Calculated properties

Pb2CN2BrCl (space group Cm) was studied in hybrid DFT (HSE06), where its volume of the unit cell equals 323.6 Å³ and its number of atoms in the cell equals 14.
CdHg4Se3Te2 (space group Imm2) was studied in PET-OMat-S (machine-learned potential), where its unit cell volume equals 661.4 Å³ and its number of atoms in the cell equals 20.
Within PET-OMat-S (machine-learned potential), Cs2MgSi (space group Cmcm) is found to have a unit-cell volume (16 atoms) of 686.8 Å³.
Within r²SCAN+rVV10, RbKPdP2 (space group Cmcm) is found to have a unit-cell volume of 528.0 Å³ and a number of formula units Z of 4.